Simulation summary

| Formula | Space group | Case | Method | Remark | Result |
|---|---|---|---|---|---|
| TeSO4 | Cc | Mn on Te's site | r²SCAN, against HSE06's band edges | - | donor level below the CBM 2.83 eV; E<sub>A</sub> − E<sub>V</sub> 1.36 eV; distance of the deepest charge transition level from the closer band edge 1.87 eV; defect PL peak position 0.94 eV; classical capture barrier 0.16 eV |
| Bi2MgO5 | Pbca | N on O's site | r²SCAN, against HSE06's band edges | - | donor level below the CBM 0.07 eV; distance of the deepest charge transition level from the closer band edge 0.73 eV |
| Ag3 N1 O3 Se1 | R3c, no. 161 | interstitial H | a hydrogen-like model (on r²SCAN's band mass) | a hydrogen-like estimate | donor level below the CBM 0.08 eV; distance of the deepest charge transition level from the closer band edge 0.08 eV |
| Ag2 Cd1 S1 Se3 Sn1 | Cm, no. 8 | S self-interstitial | r²SCAN+rVV10, against HSE06's band edges | - | donor level below the CBM 0.62 eV; distance of the deepest charge transition level from the closer band edge 0.20 eV |
| Cd3 S1 Te2 | P3m1, no. 156 | Cl at the S position | a hydrogen-like model (on r²SCAN+rVV10's band mass) | a hydrogen-like estimate | donor level below the CBM 0.02 eV; distance of the deepest charge transition level from the closer band edge 0.02 eV |
| Ga4SnSb2Te | I-42m | interstitial Ca | a hydrogen-like model (on r²SCAN+rVV10's band mass) | a hydrogen-like estimate | donor level below the CBM 0.00 eV; distance of the deepest charge transition level from the closer band edge 0.01 eV |